First-principles data

CePd6O8 (#225)
functional: HSE
theoretical smallest direct gap: 2.54 eV

Zn2Ge3O8 (#212)
functional: HSE
theoretical smallest direct gap: 4.63 eV
theoretical band gap with SOC: 4.58 eV